Within r²SCAN+rVV10 with HSE06 band edges, P4/mmm TiAl(101) on R3m KBrO3(11-20) (remark: this method failed a lab check: a barrier's change between two metals on one substrate) is found to have an electron barrier height of 2.19 eV and a hole barrier height of 2.60 eV. PtSi (100)/HfGeO4 (112) was studied in r²SCAN+rVV10 with HSE06 band edges (remark: this method failed a lab check: a barrier's change between two metals on one substrate), where its electron barrier height equals 2.01 eV and its hole barrier height equals 4.23 eV. Co (0001) on a CaF2 (110) substrate was studied in r²SCAN+rVV10 with HSE06 band edges, where its electron barrier height equals 4.36 eV. TiGa3 (112)/Ca2Ga2O5 (010) was studied in r²SCAN+rVV10 with HSE06 band edges (remark: this method failed a lab check: a barrier's change between two metals on one substrate), where its electron barrier height equals 0.63 eV and its hole barrier height equals 3.37 eV. Ti (10-11)/rhombohedral LaAlO3 (11-20) was studied in r²SCAN+rVV10 with HSE06 band edges (remark: this method failed a lab check: a barrier's change between two metals on one substrate), where its electron barrier height equals 0.677 eV and its hole barrier height equals 4.57 eV. Within r²SCAN+rVV10 with HSE06 band edges, Pt (110)/SrTiO3 (110), lattice match 2 (remark: this method failed a lab check: a barrier's change between two metals on one substrate) is found to have an electron barrier height of 0.868 eV and a hole barrier height of 2.47 eV. In the lab, Pt on SrTiO3 shows a Schottky barrier for electrons of 0.6 eV (n-type, in air). Fm-3m HoTe(100) on Fm-3m NaBr(100) was studied in r²SCAN+rVV10 with HSE06 band edges (remark: this method failed a lab check: a barrier's change between two metals on one substrate; 4f levels left out), where its electron barrier height equals 1.21 eV and its hole barrier height equals 4.13 eV. Within r²SCAN with HSE06 band edges, InGaP2 (110) with a CoSi2 overlayer (remark: this method failed a lab check: a barrier's change between two contacts on one III–V crystal; this method failed a lab check: a barrier's change between two nitrides or other such compounds on Si or Ge) is found to have an electron barrier height of 0.994 eV and a hole barrier height of 0.739 eV. Bi (01-15)/cubic CdS (100) was studied in r²SCAN+rVV10 with HSE06 band edges (remark: this method failed a lab check: a barrier's change between two metals on one substrate), where its electron barrier height equals 0.50 eV and its hole barrier height equals 1.61 eV. Within r²SCAN with HSE06 band edges, InGaAs2 (001) with a C49-TiSi2 overlayer (remark: this method failed a lab check: a barrier's change between two contacts on one III–V crystal; this method failed a lab check: a barrier's change between two nitrides or other such compounds on Si or Ge) is found to have an electron barrier height of -0.113 eV and a hole barrier height of 0.632 eV. Ni3Sn4 (001)/InSb (110) was studied in r²SCAN+rVV10 with HSE06 band edges (remark: this method failed a lab check: a barrier's change between two metals on one substrate), where its electron barrier height equals -0.0755 eV and its hole barrier height equals 0.164 eV. 3C-SiC (001) with an YPt3 overlayer was studied in r²SCAN with HSE06 band edges (remark: this method failed its lab check), where its electron barrier height equals 0.64 eV and its hole barrier height equals 1.59 eV. InP (001) with a HfSi2 overlayer was studied in r²SCAN with HSE06 band edges (remark: this method failed a lab check: a barrier's change between two contacts on one III–V crystal; this method failed a lab check: a barrier's change between two nitrides or other such compounds on Si or Ge), where its electron barrier height equals 0.377 eV and its hole barrier height equals 0.959 eV. Co2MnSi (110)/SnO (001) was studied in r²SCAN+rVV10 with HSE06 band edges (remark: this method failed a lab check: a barrier's change between two metals on one substrate), where its electron barrier height equals -0.203 eV and its hole barrier height equals 0.445 eV. ZrS2 monolayer supported on Ga (010) was studied in r²SCAN+rVV10 with HSE06 band edges (remark: this method failed a lab check: a barrier's change between two contacts, against spectra), where its electron barrier height equals 0.375 eV and its hole barrier height equals 1.611 eV. Within r²SCAN+rVV10 with HSE06 band edges, Nb3Si2 (110)/trigonal La2O3 (0001) (remark: this method failed a lab check: a barrier's change between two metals on one substrate) is found to have an electron barrier height of 1.19 eV and a hole barrier height of 4.08 eV. Co (0001) on a baddeleyite-structured HfO2 (001) substrate was studied in r²SCAN+rVV10 with HSE06 band edges, where its electron barrier height equals 1.85 eV. ZrN (100)/Cu2HgSiSe4 (010) was studied in r²SCAN+rVV10 with HSE06 band edges (remark: this method failed a lab check: a barrier's change between two metals on one substrate), where its electron barrier height equals 0.37 eV and its hole barrier height equals 0.67 eV. Within r²SCAN+rVV10 with HSE06 band edges, TiTc (111)/YOF (0001) (remark: this method failed a lab check: a barrier's change between two metals on one substrate) is found to have an electron barrier height of 2.54 eV and a hole barrier height of 4.12 eV. Within r²SCAN+rVV10 with HSE06 band edges, Pm-3m ZrRu(110) on P63mc GaN(11-20), fit 2 (remark: this method failed a lab check: a barrier's change between two metals on one substrate) is found to have an electron barrier height of 1.02 eV and a hole barrier height of 2.18 eV. hexagonal NbN (10-10)/AlAs (110) was studied in r²SCAN+rVV10 with HSE06 band edges (remark: this method failed a lab check: a barrier's change between two metals on one substrate), where its electron barrier height equals 1.02 eV and its hole barrier height equals 0.957 eV. c-BN (001) with a WB2 overlayer was studied in r²SCAN with HSE06 band edges (remark: this method failed its lab check), where its electron barrier height equals 2.12 eV and its hole barrier height equals 3.66 eV. Within r²SCAN with HSE06 band edges, GaN (10-10) with a Ni2In3 overlayer (remark: this method failed its lab check) is found to have an electron barrier height of 1.12 eV and a hole barrier height of 2.03 eV. Within r²SCAN with HSE06 band edges, ZnTe (110) with a Ga overlayer (remark: this method failed a lab check: a barrier's change between two contacts on one III–V crystal; this method failed a lab check: a barrier's change between two nitrides or other such compounds on Si or Ge) is found to have an electron barrier height of 1.04 eV and a hole barrier height of 0.919 eV. Ni (001) on a SnO2 (100) substrate was studied in r²SCAN+rVV10 with HSE06 band edges, where its electron barrier height equals -0.29 eV. HoHg (110)/CuAlTe2 (110) was studied in r²SCAN+rVV10 with HSE06 band edges (remark: this method failed a lab check: a barrier's change between two metals on one substrate; 4f levels left out), where its electron barrier height equals 1.18 eV and its hole barrier height equals 0.930 eV. 3C-SiC (001) with a Fe3Ga overlayer was studied in r²SCAN with HSE06 band edges (remark: this method failed its lab check), where its electron barrier height equals 0.46 eV and its hole barrier height equals 1.76 eV. Within r²SCAN+rVV10 with HSE06 band edges, HfW2 (110)/cubic ZnS (110) (remark: this method failed a lab check: a barrier's change between two metals on one substrate) is found to have an electron barrier height of 0.81 eV and a hole barrier height of 2.59 eV. Within r²SCAN+rVV10 with HSE06 band edges, GeS monolayer supported on IrO2 (110) (remark: the sheet didn't stay whole; this method failed a lab check: a barrier's change between two contacts, against spectra) is found to have an electron barrier height of 1.488 eV and a hole barrier height of 0.911 eV. TaB2 (10-12)/MgTe2 (100) was studied in r²SCAN+rVV10 with HSE06 band edges (remark: this method failed a lab check: a barrier's change between two metals on one substrate), where its electron barrier height equals 0.77 eV and its hole barrier height equals 0.98 eV. β-Ga2O3 (001) with a PtTe overlayer was studied in r²SCAN with HSE06 band edges (remark: this method failed its lab check), where its electron barrier height equals 1.44 eV and its hole barrier height equals 2.75 eV. Within r²SCAN+rVV10 with HSE06 band edges, P4/mmm NbRu(101) on F-43m YNiSb(110), fit 2 (remark: this method failed a lab check: a barrier's change between two metals on one substrate) is found to have an electron barrier height of 0.0791 eV and a hole barrier height of 0.322 eV.